{"compound": "R-3 MgPdF6 (0001) with a P-3m1 PtS2 (0001) overlayer", "method": "r2SCAN+rVV10 with HSE06 band edges", "barrier height for holes going from PtS2 to MgPdF6 [eV]": 3.33, "barrier height for electrons going from MgPdF6 to PtS2 [eV]": 0.294}
{"compound": "WMoS2Se2", "space_group": "Pmn21", "system": "Cr substituting for W, 1 in 4", "method": "HSE", "remark": "doubtful: it includes the strain energy of another functional's geometry", "substitution energy [eV]": 1.77}